[the RPA on formation and cohesion (on r2SCAN's orbitals)] rhombohedral CaAl₂O(BO₃)₂ (R3̄c, rhombohedral): RPA formation energy = -3.13 eV per atom, RPA atomization energy per atom = 6.16 eV per atom
[the RPA on formation and cohesion (on r2SCAN's orbitals)] rhombohedral Pb₄PtIr₃O₁₃ (R3m, rhombohedral): RPA formation energy = -0.98 eV per atom, RPA atomization energy per atom = 4.37 eV per atom